* Hf3Si2(100) on InN(10-10): r²SCAN+rVV10 (remark: this method failed a lab check: work of separation) work of separation per unit area 3.37 J m-2
* LaLuO3(001) on cubic CdSe(110): r²SCAN+rVV10 work of separation per unit area 1.15 J m-2, d_min (film–substrate) 2.17 Å, interface dipole potential -1.19 eV
* SrTl(110) on InSb(110): r²SCAN+rVV10 (remark: this method failed a lab check: work of separation) work of separation per unit area 1.06 J m-2
* NaBr(100) on MgO(100): r²SCAN+rVV10 work of separation per unit area 0.259 J m-2, d_min (film–substrate) 3.16 Å, interface dipole potential -0.390 eV
* HfRu(110) on TaSb2(001): r²SCAN+rVV10 work of separation per unit area 3.58 J m-2, d_min (film–substrate) 2.54 Å, contact potential difference Φ(HfRu) − Φ(TaSb2) 0.806 eV
* La2SiO5(010) on BaZnF4(010): r²SCAN+rVV10 work of separation per unit area 0.85 J m-2, d_min (film–substrate) 1.93 Å, interface dipole potential -0.15 eV
* Pt(110) on Cd(10-10), coincidence cell 2: r²SCAN+rVV10 work of separation per unit area 3.44 J m-2, d_min (film–substrate) 2.69 Å, contact potential difference Φ(Pt) − Φ(Cd) 1.38 eV
* Ru5Si3(100) on AlF3(0001): r²SCAN+rVV10 (remark: this method failed a lab check: work of separation) work of separation per unit area 0.801 J m-2
* tetragonal ZrO2(100) on ZnTe(110): r²SCAN+rVV10 work of separation per unit area 0.67 J m-2, d_min (film–substrate) 1.88 Å, interface dipole potential -1.99 eV
* I4/mmm In(101) on P3121 Se(10-10): r²SCAN+rVV10 (remark: this method failed a lab check: work of separation) work of separation per unit area 0.867 J m-2
* Pm-3m Cu3Au(100) on P3121 Se(10-10): r²SCAN+rVV10 (remark: this method failed a lab check: work of separation) work of separation per unit area 1.84 J m-2
* TeO2(101) on HfSe2(0001), coincidence cell 2: r²SCAN+rVV10 work of separation per unit area 0.253 J m-2, d_min (film–substrate) 3.17 Å, interface dipole potential 0.0479 eV
* W(110) on LaAlO3(10−14) (rhombohedral perovskite structure): r²SCAN+rVV10 (remark: this method failed a lab check: a work of adhesion's change between two substrates) interface separation energy 1.91 J m-2, work of adhesion (capped at twice the metal surface energy) 1.91 J m-2, equilibrium wetting angle θ_eq 121 degrees
* I41/amd TiO2(112) on Pnma Ba3GeO(010): r²SCAN+rVV10 work of separation per unit area 1.62 J m-2, d_min (film–substrate) 1.78 Å
* AuZn(110) on MgSe2(100): r²SCAN+rVV10 (remark: this method failed a lab check: work of separation) work of separation per unit area 0.847 J m-2
* P6/mmm YCo5(0001) on Im-3m Na(100): r²SCAN+rVV10 work of separation per unit area 1.45 J m-2, d_min (film–substrate) 2.82 Å, contact potential difference Φ(YCo5) − Φ(Na) 1.88 eV